spinel MnFe2O4
functional: MACE-MPA-0 (machine-learned potential)
cell volume (56 atoms): 661.6 Å³

Sr2NbMoO6 (space group I4/m)
functional: r²SCAN
cell volume (20 atoms): 259.6 Å³

HfPdAgSn (space group F-43m)
functional: PET-OMat-S (machine-learned potential)
cell volume: 301.5 Å³
number of formula units Z: 4

Mg4PdTl (space group I422)
functional: r2SCAN+rVV10
cell volume (12 atoms): 251.0 Å³

TaNb5Mo4Rh2 (space group I4/mmm)
functional: PBEsol
cell volume: 386.7 Å³
number of formula units Z: 2

Li2H2OS (space group Pm)
functional: PBE
cell volume (Z = 1): 68.86 Å³
volume per atom: 11.48 Å³

YScNi2 (space group Fm-3m)
functional: r²SCAN
cell volume: 277.8 Å³
number of formula units Z: 4

Ru5Ir4 (space group I4/mmm)
functional: r²SCAN
cell volume: 248.8 Å³
number of atoms in the cell: 18

Mg2ZnCd2O5 (space group Cm)
functional: PBEsol
cell volume (20 atoms): 268.4 Å³

Pd3Sb2 (space group Ibam)
functional: PBEsol
cell volume (20 atoms): 372.3 Å³
volume per atom: 18.61 Å³

Sm2MgGe2 (space group P4/mbm)
functional: r²SCAN
cell volume: 235.4 Å³
number of formula units Z: 2

SnZn4Se5 (space group I-4)
functional: MACE-MPA-0 (machine-learned potential)
cell volume (Z = 2): 529.7 Å³